| formula | space group | case | theory | remark | highest stable charge state q_max [e] | lower limit of the stable charge-state range [e] |
|---|---|---|---|---|---|---|
| 2H-MoS2 | P6_3/mmc, hexagonal | Cl_S–H_i | DFT-HSE06 | shallow levels aren't counted | 2 | -1 |
| zircon (ZrSiO4) | - | Al_Si–V_O | DFT-HSE06 | shallow levels aren't counted | 2 | -2 |